Computed values

We ran DFT-LDA on Sb2S2Se (space group R-3m, #166) (remark: without LO-TO splitting) and found that its highest zone-center phonon frequency is 275 cm⁻¹. When KCuThSe2S (space group Cmcm, #63) is calculated with r2SCAN+rVV10, the electron mass (along a) is 0.55 m_e, the electron mass (along b) is 0.94 m_e and the electron mass (along c) is 1.6 m_e. We ran Boltzmann equation in PET-MAD, on a structure that the potential relaxed and DFT didn't on Sc2Pt2BiSb (space group P-4m2) (temperature: 300, grain: 50) and found that its share of the lattice thermal conductivity that is tunnelling between modes at 300 K by the Boltzmann equation in a learned potential is 0.42 %, its share of the heat-carrying phonons' scattering that is by four-phonon collisions at 300 K by the Boltzmann equation in a learned potential is 6.9 %, its free path beyond which half of the heat is carried at 300 K by the Boltzmann equation in a learned potential is 122.0 nm, its lattice thermal conductivity along a at 300 K by the Boltzmann equation in a learned potential is 10.31 W/(m K), its lattice thermal conductivity along b at 300 K by the Boltzmann equation in a learned potential is 10.31 W/(m K) and its lattice thermal conductivity along c at 300 K by the Boltzmann equation in a learned potential is 9.34 W/(m K). When electrons in SrAs2O6 (space group P63/mcm) is calculated with HSE06 + SOC, the Seebeck coefficient at 600 K (doping 1e+18 per cm³) is -486 μV/K, the Seebeck coefficient at 600 K (doping 1e+19 per cm³) is -291 μV/K and the Seebeck coefficient at 600 K (doping 1e+20 per cm³) is -122 μV/K. When VPbO2 (space group R-3m, #166) is calculated with BEEF-vdW, the volume is 15.1 Å³ per atom. We ran DFT (r2SCAN) on Zr3Fe2Pd2As4 (space group Pm, #6) and found that its plasma frequency is 1.25 eV, its rms Fermi velocity is 2.61 ×10⁵ m/s, its resistivity times mean free path is 87.5 ×10⁻¹⁶ Ω m², its lowest plasma frequency is 0.88 eV, its highest plasma frequency is 1.50 eV and its resistivity times mean free path along best axis is 63.3 ×10⁻¹⁶ Ω m². When Sc4Mg3Rh (space group P4/mmm, #123) is calculated with DFT (r2SCAN), the unscreened plasma energy of free electrons is 3.62 eV, the least unscreened plasma energy over polarisations is 3.29 eV, the lowest plasmon is 11.89 eV, the plasmonic quality −ε1/ε2 at 633 nm is 0.31, the sunlight absorbed by an opaque piece is 42 % and the daylight through a 10 nm film is 35 %. When Pt5Ni7 (space group Pmmm, #47) is calculated with MACE-MPA-0 (machine-learned potential), the lowest optical phonon at the zone centre (negative if imaginary) is 70.93 cm⁻¹. When CuHg2BS4 (space group I-4, #82) is calculated with DFT (r2SCAN), the electron mass (in the ab plane) is 0.11 m_e and the electron mass (along c) is 0.19 m_e. We ran DFT (r2SCAN) on Na2CdSiSe4 (space group I-42m, #121) and found that its calculated band gap is 2.40 eV. We ran DFT (r2SCAN) on BaSrCrSnO6 (space group F-43m, #216) (biaxially strained by +3% in the (001) plane, cell otherwise fixed) and found that its calculated band gap is 0.00 eV. We ran band alignment (HSE06, as a correction to r2SCAN+rVV10) on ilmenite-type ZnGeO3(0001) surface (space group R-3, #148) and found that its margin for making hydrogen at pH 7 by HSE06 is 1.02 eV, its margin for making oxygen at pH 7 by HSE06 is 2.25 eV and its limiting margin for splitting neutral water by HSE06 at the most stable face is 1.02 eV.